DFT-r2SCAN run on Cu2CdSnTe4 (I-42m) finished: total magnetic moment per formula unit = 0.00 μB
r²SCAN0 run on B2 CsCl finished: total magnetic moment = 0.00 μB/formula unit
DFT-r2SCAN run on CoCuLu2O6 (P21/c) finished: total spin moment = 2.0 μB per formula unit
AM05 run on SnPt6Co (P4/mmm) (remark: another spin order may be lower) finished: magnetic moment = 3.52 μB/formula unit
DFT-PBEsol run on PdFe7 (Cmmm) (remark: another spin order may be lower) finished: net magnetisation per formula unit = 17.36 μB
DFT-r2SCAN run on TaPbS2 (P63/mmc) finished: net magnetic moment = 0.00 μB per formula unit
DFT-PBEsol run on CoScB2 (Cmcm) finished: net moment per formula unit = 0.00 μB
DFT-PBEsol run on GaCoMnTi (F-43m) finished: magnetic moment = 0.93 μB per formula unit
DFT-PBEsol run on AlCoFe (P3m1) finished: magnetic moment = 2.18 μB/formula unit
r²SCAN+rVV10 run on CuNa2As (P63/mmc) finished: net moment = 0.00 μB/formula unit
DFT-PBEsol run on Pt2TiMg (Fm-3m) finished: magnetic moment = 0.00 μB/formula unit
DFT-r2SCAN run on Mn3FeIr2 (Amm2) (remark: the magnetic order is undecided) finished: total spin moment = 0.68 μB/formula unit
r²SCAN+U run on ThFeO3 (Pnma) finished: net magnetisation per formula unit = 0.00 μB
DFT-PBE run on YCo5 (P6/mmm) finished: magnetic moment per formula unit = 6.84 μB
DFT-r2SCAN run on La2CoCu (P4/mmm) finished: net magnetic moment = 0.00 μB/formula unit
DFT-r2SCAN run on SrFeNO2 (P4/mmm) (remark: another spin order may be lower) finished: total magnetic moment per formula unit = 2.71 μB